## Cs₄Ca₂Cl₄IBr₃ (space group Amm2, orthorhombic), under uniaxial strain of -1% in the [010] direction
RS-DDH results
remark: doubtful: differences from other cells or methods may come from unequal k-meshes, smearings or other settings
calculated Eg (direct): 6.879 eV